crystal, space group, system, method, remark, result
Sc2InGaN4, R3m, +1.6% uniaxial strain along [0001], PBEsol, -, mean transverse strain -0.291 %
KTlF2, P21/m, -, r2SCAN, -, hole mass (along a) 0.55 m_e; hole mass (along b) 0.99 m_e; hole mass (along c) 2.2 m_e
Bi2Ti4O11, C2/m, -, PBEsol, -, lowest optical phonon at the zone centre (negative if imaginary) -25.65 cm⁻¹
Ba2Au2Al6Si3, I4mm, -, r2SCAN, -, states at the Fermi level per eV per atom of its element (Ba 5d) 0.40; states at the Fermi level per eV per atom of its element (Au 5d) 0.062; states at the Fermi level per eV per atom of its element (Al 3p) 0.23; states at the Fermi level per eV per atom of its element (Si 3p) 0.23
HfPdCuAl, F-43m, -, r2SCAN, -, interband ε2 (0.5 eV) 5.9; interband ε2 (0.75 eV) 26; interband ε2 (1 eV) 35; interband ε2 (1.25 eV) 31; interband ε2 (1.5 eV) 26; interband ε2 (2 eV) 13
C2H6CsNO4S2, P21/c, -, r²SCAN+rVV10, -, mean electron mass 0.57 electron masses
V4MnRu5, P4/mmm, -, r2SCAN, -, states at the Fermi level per eV per atom of its element (V 3d) 1.17; states at the Fermi level per eV per atom of its element (Mn 3d) 0.19; states at the Fermi level per eV per atom of its element (Ru 4d) 0.47
TiCoNiPt, Pmmm, -, r²SCAN + SOC, -, spin magnetisation 0.20 T
Ca2MgAg3Zn4, P-4m2, -, r2SCAN, -, quadrupole coupling size (Mg) 1.71 MHz; highest NQR line (Mg) 0.514 MHz
C16H20CoN14S2, P-1, -, HSE06, -, calculated band gap 3.9 eV
Sr2Sc2O5, C2/m, holes, HSE06 + SOC, -, Seebeck coefficient at 300 K (doping 1e+18 per cm³) 643 μV/K; Seebeck coefficient at 300 K (doping 1e+19 per cm³) 446 μV/K; Seebeck coefficient at 300 K (doping 1e+20 per cm³) 256 μV/K; Seebeck coefficient at 300 K (doping 1e+21 per cm³) 104 μV/K
CaYRu2Si4, Pm, -, r2SCAN, -, "electrons per atom (filled shells, Y 4d) 2.1; band centre from the Fermi level (filled shells, Y 4d) -2.58 eV; electrons per atom (filled shells, Ru 4d) 7.6; band centre from the Fermi level (filled shells, Ru 4d) -2.78 eV; electrons per atom (filled shells, Si 3p) 2.9; band centre from the Fermi level (filled shells, Si 3p) -3.61 eV"
a-Si16.5Al11.9Y10.6B3.4O29.4N28.2, -, -, r²SCAN+rVV10, a learned potential made the glass, density 3.588 g/cm³; Young's modulus 149.681 GPa; mean coordination of the cations 4.623; mean bond length 1.976 Å; formation energy -2.270 eV/atom
BiPoI, P3m1, -, r²SCAN+rVV10, -, energy above hull 0.0 meV/atom; cohesive energy 2.51 eV/atom; density 7.69 g/cm³; formation energy with spin-orbit coupling -0.286 eV/atom
"a-B0.421C0.579:H (5 at.% H, 2.449 g/cm3)", -, -, r²SCAN+rVV10, a learned potential made the glass, Cahill-Pohl minimum thermal conductivity at 300 K 1.9 W/(m K); Cahill-Pohl minimum thermal conductivity at high temperature 3.9 W/(m K); longitudinal speed of sound 12.3 km/s; transverse speed of sound 7.16 km/s
OsMo2Te4, P-1, "temperature: 600, bands: hse06, carriers: holes, doping: 19", perturbation theory (r²SCAN), -, "electronic permittivity, as AMSET was given it 17.8"